Calculated properties

crystal & symmetry & functional & result \\
\hline
Na5Hf2F13 & #12 & r2SCAN & u_rms(Na) along a at 298 K 0.124 Å; b-axis RMS displacement of Na at 298 K 0.119 Å; u_rms of Na along c at 298 K 0.132 Å; u_rms(Hf) along a at 298 K 0.084 Å; b-axis RMS displacement of Hf at 298 K 0.092 Å; u_rms of Hf along c at 298 K 0.078 Å \\
Mg3CdTe4 & #115 & r2SCAN+rVV10 & u_rms of Mg along c at 298 K 0.142 Å; u_rms,⊥c(Mg, 298 K) 0.141 Å; u_rms of Cd along c at 298 K 0.154 Å; u_rms,⊥c(Cd, 298 K) 0.150 Å; u_rms of Te along c at 298 K 0.131 Å; u_rms,⊥c(Te, 298 K) 0.129 Å \\
ZnFe2F6 & #136 & r2SCAN+U & u_rms of Zn along c at 298 K 0.080 Å; u_rms,⊥c(Zn, 298 K) 0.089 Å; u_rms of Fe along c at 298 K 0.078 Å; u_rms,⊥c(Fe, 298 K) 0.086 Å; u_rms of F along c at 298 K 0.095 Å; u_rms,⊥c(F, 298 K) 0.117 Å \\
Cs2RbPaSe4 & #10 & r2SCAN+rVV10 & u_rms(Pa) along a at 298 K 0.103 Å; b-axis RMS displacement of Pa at 298 K 0.085 Å; u_rms of Pa along c at 298 K 0.101 Å; u_rms(Se) along a at 298 K 0.122 Å; b-axis RMS displacement of Se at 298 K 0.118 Å; u_rms of Se along c at 298 K 0.122 Å \\
Sc2O2S & P63/mmc & r2SCAN & u_rms of Sc along c at 298 K 0.065 Å; u_rms,⊥c(Sc, 298 K) 0.064 Å; u_rms of O along c at 298 K 0.069 Å; u_rms,⊥c(O, 298 K) 0.072 Å; u_rms of S along c at 298 K 0.068 Å; u_rms,⊥c(S, 298 K) 0.069 Å \\
Tb3NS3 & #62 & r2SCAN & u_rms(S) along a at 298 K 0.085 Å; b-axis RMS displacement of S at 298 K 0.083 Å; u_rms of S along c at 298 K 0.096 Å \\
Na5Gd4Si4O16F & #82 & r2SCAN & u_rms of O along c at 298 K 0.095 Å; u_rms,⊥c(O, 298 K) 0.093 Å; u_rms of F along c at 298 K 0.131 Å; u_rms,⊥c(F, 298 K) 0.093 Å \\
Cs2MoBrCl5 & #107 & r2SCAN+U+rVV10 & u_rms of Cl along c at 298 K 0.160 Å; u_rms,⊥c(Cl, 298 K) 0.160 Å \\
NiMnCr2O6 & #146 & r2SCAN+U & u_rms of O along c at 298 K 0.065 Å; u_rms,⊥c(O, 298 K) 0.062 Å \\
Cu2HgSiS4 & Pmn21 & r2SCAN & u_rms(Si) along a at 298 K 0.087 Å; b-axis RMS displacement of Si at 298 K 0.087 Å; u_rms of Si along c at 298 K 0.084 Å; u_rms(S) along a at 298 K 0.098 Å; b-axis RMS displacement of S at 298 K 0.099 Å; u_rms of S along c at 298 K 0.093 Å \\
Hf2ZrGeO8 & #121 & r2SCAN & u_rms of O along c at 298 K 0.074 Å; u_rms,⊥c(O, 298 K) 0.084 Å \\
Sc4As3S & #65 & r2SCAN & u_rms(S) along a at 298 K 0.078 Å; b-axis RMS displacement of S at 298 K 0.075 Å; u_rms of S along c at 298 K 0.079 Å \\
NiSiSe3 & #12 & r2SCAN+rVV10 & u_rms(Se) along a at 298 K 0.151 Å; b-axis RMS displacement of Se at 298 K 0.091 Å; u_rms of Se along c at 298 K 0.125 Å \\
Cs2Li2SiO4 & #2 & r2SCAN & u_rms(Cs) along a at 298 K 0.128 Å; b-axis RMS displacement of Cs at 298 K 0.129 Å; u_rms of Cs along c at 298 K 0.144 Å; u_rms(Li) along a at 298 K 0.113 Å; b-axis RMS displacement of Li at 298 K 0.111 Å; u_rms of Li along c at 298 K 0.126 Å \\
SrTi(PO4)2 & #15 & r2SCAN & u_rms(P) along a at 298 K 0.082 Å; b-axis RMS displacement of P at 298 K 0.064 Å; u_rms of P along c at 298 K 0.073 Å; u_rms(O) along a at 298 K 0.099 Å; b-axis RMS displacement of O at 298 K 0.092 Å; u_rms of O along c at 298 K 0.097 Å \\
SrDy2S4 & #62 & r2SCAN & u_rms(S) along a at 298 K 0.097 Å; b-axis RMS displacement of S at 298 K 0.085 Å; u_rms of S along c at 298 K 0.092 Å \\
LaBiSnO6 & #163 & r2SCAN & u_rms of La along c at 298 K 0.069 Å; u_rms,⊥c(La, 298 K) 0.087 Å; u_rms of Bi along c at 298 K 0.078 Å; u_rms,⊥c(Bi, 298 K) 0.062 Å; u_rms of Sn along c at 298 K 0.081 Å; u_rms,⊥c(Sn, 298 K) 0.064 Å \\
ZrF4 (zirconium(IV) fluoride) & #84 & r2SCAN & u_rms of Zr along c at 298 K 0.061 Å; u_rms,⊥c(Zr, 298 K) 0.059 Å; u_rms of F along c at 298 K 0.101 Å; u_rms,⊥c(F, 298 K) 0.092 Å \\
Ba3Si2B6O16 & #2 & r2SCAN & u_rms(Ba) along a at 298 K 0.085 Å; b-axis RMS displacement of Ba at 298 K 0.085 Å; u_rms of Ba along c at 298 K 0.081 Å; u_rms(Si) along a at 298 K 0.060 Å; b-axis RMS displacement of Si at 298 K 0.074 Å; u_rms of Si along c at 298 K 0.063 Å \\
modified spinel zinc orthosilicate & - & r2SCAN & u_rms(O) along a at 298 K 0.072 Å; b-axis RMS displacement of O at 298 K 0.071 Å; u_rms of O along c at 298 K 0.074 Å \\
KInTe2 & #140 & r2SCAN+rVV10 & u_rms of K along c at 298 K 0.148 Å; u_rms,⊥c(K, 298 K) 0.170 Å; u_rms of In along c at 298 K 0.106 Å; u_rms,⊥c(In, 298 K) 0.144 Å; u_rms of Te along c at 298 K 0.125 Å; u_rms,⊥c(Te, 298 K) 0.134 Å \\
Ag2Cr2TiS6 & P-31m & r2SCAN & u_rms of Ag along c at 298 K 0.111 Å; u_rms,⊥c(Ag, 298 K) 0.237 Å; u_rms of Cr along c at 298 K 0.099 Å; u_rms,⊥c(Cr, 298 K) 0.084 Å; u_rms of Ti along c at 298 K 0.119 Å; u_rms,⊥c(Ti, 298 K) 0.156 Å \\
Co(NO3)2·2H2O & #14 & r2SCAN+U+rVV10 & u_rms(H) along a at 298 K 0.200 Å; b-axis RMS displacement of H at 298 K 0.220 Å; u_rms of H along c at 298 K 0.209 Å; u_rms(O) along a at 298 K 0.119 Å; b-axis RMS displacement of O at 298 K 0.129 Å; u_rms of O along c at 298 K 0.132 Å \\
Ca3Cr3N5 & #2 & r2SCAN & u_rms(Ca) along a at 298 K 0.099 Å; b-axis RMS displacement of Ca at 298 K 0.098 Å; u_rms of Ca along c at 298 K 0.085 Å; u_rms(Cr) along a at 298 K 0.068 Å; b-axis RMS displacement of Cr at 298 K 0.079 Å; u_rms of Cr along c at 298 K 0.071 Å \\